DFT results

| formula | space group | case | theory | remark | result |
|---|---|---|---|---|---|
| trigonal MoTiTa2P4 | #156 | - | LDA | - | volume 14.8 Å³ per atom |
| Pd3In | Pm-3m | -1.6% uniaxial strain along [110] | r²SCAN | - | lowest optical phonon at the zone centre (negative if imaginary) 115.8 cm⁻¹ |
| triclinic TiMg4N4 | #2 | lithium incorporated on the magnesium sublattice, Wyck. 2i, x/a = 0.24, y/b = 0.98, z/c = 0.09 | DD-RSH-CAM | further charges may be stable | transition level above valence band (0/-1) 1.06 eV; transition level below conduction band (0/-1) 2.19 eV |
| orthorhombic Ga3Co4Mn | #47 | - | r²SCAN | - | interband ε2 (3 eV) 16; interband ε2 (5 eV) 9.8 |
| Ta3W13 | Amm2 | at 2.5 GPa | r²SCAN | - | density of states within about 0.4 eV of the Fermi level 0.361 states/eV per atom |
| monoclinic AgAl2O6As | #15 | - | HSE06 | - | theoretical band gap 3.98 eV |
| triclinic Al2BaGeS6 | #1 | n-type carriers | HSE06+SOC | - | Seebeck coefficient at 900 K (doping 1e+18 per cm³) -752 μV/K; Seebeck coefficient at 900 K (doping 1e+19 per cm³) -554 μV/K; Seebeck coefficient at 900 K (doping 1e+20 per cm³) -356 μV/K; Seebeck coefficient at 900 K (doping 1e+21 per cm³) -164 μV/K |
| MgHfN2 | R-3m | -1% uniaxial strain along [0001] | PET-OMAD-S (machine-learned potential) | - | energy relative to the unstrained cell 1.218 meV/atom; uniaxial stress, positive in tension -3.520 GPa |
| MoV3S4Se4 | P3m1 | - | PET-OMat-S (machine-learned potential) | doubtful: it includes the strain energy of another functional's geometry | formation energy -0.70 eV per atom |
| MnRhPtAl | F-43m | - | HLE17 | - | theoretical band gap 0.00 eV |
| orthorhombic Zn2TeO3F2 | #62 | absolute temperature 300 K | r²SCAN | - | frequency below which heat is carried (50%) 51 cm-1; frequency below which heat is carried (90%) 178 cm-1 |
| film of cubic CdS(110) on orthorhombic BaTiO3(010) | - | - | r2SCAN+rVV10 | - | work of separation 1.17 J/m²; shortest distance across 2.55 Å; interface dipole 1.03 eV |
| cubic RbTaO3 (rubidium tantalate) | #227 | - | r²SCAN | - | shear modulus 95 GPa; Young's modulus 233 GPa |
| SrAu5Sb2 | Immm | 121Sb Mössbauer spectrum | r²SCAN | - | isomer shift against InSb (Sb) -0.58 mm/s; quadrupole coupling (Sb) -0.59 mm/s; field gradient Vzz (Sb) 1.34 ×10²¹ V/m²; field gradient's asymmetry (Sb) 0.20 |
| hexagonal MoS2 (moly disulfide) | #187 | (0001) in-plane biaxial strain of +1.5% | non-SCC DFTB+LJ (tight binding) | - | theoretical smallest direct gap 1.996 eV |
| orthorhombic Sn2BaS5 | #56 | - | SCAN | - | formation energy -0.99 eV per atom |
| Ca2AuIn | P4/mmm | - | r²SCAN | - | states at Fermi level with spin-orbit coupling 0.51 per eV per atom |
| Cs3MnH5 | I4/mcm | - | r²SCAN | - | bulk modulus 12 GPa |
| ZrFe2SiC | Cmcm | - | r²SCAN | - | resistivity times mean free path along worst axis 31.3 ×10⁻¹⁶ Ω m² |
| orthorhombic InY2N | #63 | (001) facet, film thickness 4.8 Å | TM | - | density of states within about 0.2 eV of the Fermi level 0.611 states/eV per atom |
| triclinic C10H8I3N2Sb | #2 | - | r2SCAN+rVV10 shifted to the HSE06 gap | - | refractive index at long wavelengths 2.15; electronic permittivity 4.61; refractive index at 589 nm 2.33; birefringence at long wavelengths 0.208; birefringence at 589 nm 0.319; onset of direct absorption at 1 per μm 2.43 eV |
| monoclinic Mo4Y2O15 | #14 | interstitial molybdenum | r2SCAN with HSE06 band edges | - | transition level above valence band (+6/+5) 0.38 eV; transition level below conduction band (+6/+5) 4.42 eV; transition level above valence band (+5/+4) 1.17 eV; transition level below conduction band (+5/+4) 3.63 eV; transition level above valence band (+4/+3) 1.69 eV; transition level below conduction band (+4/+3) 3.11 eV |
| hexagonal Cu7P12S9Cl7 | #186 | - | r²SCAN | - | electrons per atom (filled shells, Cu 3d) 9.7; band centre from the valence band top (filled shells, Cu 3d) -1.76 eV; electrons per atom (filled shells, P 3p) 3.2; electrons per atom (filled shells, S 3p) 4.2; electrons per atom (filled shells, Cl 3p) 5.6; band centre from the valence band top (filled shells, Cl 3p) -3.30 eV |
| film of α-Ge3N4(10-10) on cubic Ge(110) | - | - | r2SCAN+rVV10 | - | work of separation 2.54 J/m²; shortest distance across 1.84 Å; interface dipole 0.211 eV |
| trigonal ordered Hf0.5Zr1.5In | #164 | - | HSEsol | without LO-TO splitting | highest zone-center phonon frequency 218 cm⁻¹ |
| tetragonal WTaN | #129 | - | r²SCAN | - | lattice constant a 3.080 Å; lattice constant c 7.856 Å |
| cubic Ag3CrSe4 | #215 | - | HSE06 | doubtful: the cell isn't fully relaxed | density of states within about 0.2 eV of the Fermi level 0.547 states/eV per atom; spin polarisation near the Fermi level 17.51 %; shear modulus (Hill average) 2.96 GPa; Young's modulus (Hill average) 8.41 GPa; elastic constant C11 31.59 GPa; elastic constant C12 11.03 GPa |
| hexagonal PbAuSb | #186 | - | r2SCAN+rVV10 | - | wavelength (dip in reflectance) 470 nm; reflectance (dip in reflectance) 58 % |
| monoclinic ZrSiP2 | #6 | - | r²SCAN | - | interband ε2 (3 eV) 20; interband ε2 (5 eV) 17 |
| Au2InGaO4 | P-3m1 | (10-10) surface | r²SCAN | - | surface ionization energy 5.17 eV |
| monoclinic WLi5O5 | #12 | - | r2SCAN+U | - | volume 9.6 Å³ per atom |
| orthorhombic Al9Rh3Tm2 | #63 | - | r²SCAN | - | volume 16.3 Å³ per atom |